Crystal; Symmetry; Theory; Result
orthorhombic MgCoCu; Imma; r2SCAN meta-GGA; "cobalt 3d density of states at the Fermi energy per eV per cobalt atom 0.81; copper 3d density of states at the Fermi energy per eV per copper atom 0.13"
tetragonal PrMnSi; P4/nmm; r2SCAN meta-GGA; "praseodymium 5d density of states at the Fermi energy per eV per praseodymium atom 0.76; manganese 3d density of states at the Fermi energy per eV per manganese atom 0.56; silicon 3p density of states at the Fermi energy per eV per silicon atom 0.098"
tetragonal Mg2ZnIn; P4/mmm; r2SCAN meta-GGA; "zinc 3d density of states at the Fermi energy per eV per zinc atom 0.008; indium 5s density of states at the Fermi energy per eV per indium atom 0.067; indium 5p density of states at the Fermi energy per eV per indium atom 0.54"
Li3Pb; Fm-3m; r2SCAN meta-GGA; "lead 6s density of states at the Fermi energy per eV per lead atom 0.018; lead 6p density of states at the Fermi energy per eV per lead atom 1.07"
hexagonal Zr6IrSe2; P-62m; r2SCAN meta-GGA; "zirconium 4d density of states at the Fermi energy per eV per zirconium atom 0.63; iridium 5d density of states at the Fermi energy per eV per iridium atom 0.28; selenium 4p density of states at the Fermi energy per eV per selenium atom 0.040"
tetragonal Yb2AlSi2; P4/mbm; r2SCAN meta-GGA; "ytterbium 5d density of states at the Fermi energy per eV per ytterbium atom 0.41; ytterbium 4f density of states at the Fermi energy per eV per ytterbium atom 1.49; aluminum 3p density of states at the Fermi energy per eV per aluminum atom 0.17; silicon 3p density of states at the Fermi energy per eV per silicon atom 0.27"
trigonal Ti10Sb7; P-31m; r2SCAN meta-GGA; "titanium 3d density of states at the Fermi energy per eV per titanium atom 1.05; antimony 5s density of states at the Fermi energy per eV per antimony atom 0.008; antimony 5p density of states at the Fermi energy per eV per antimony atom 0.081"
Ti4ON3; Pm-3m; r2SCAN meta-GGA; "titanium 3d density of states at the Fermi energy per eV per titanium atom 0.81; oxygen 2p density of states at the Fermi energy per eV per oxygen atom 0.095; nitrogen 2p density of states at the Fermi energy per eV per nitrogen atom 0.11"